Calculated properties

Calculations on ClHSZr (R3m, #160) with r2SCAN+rVV10 yield an effective mass of electrons of 1.40 m_e.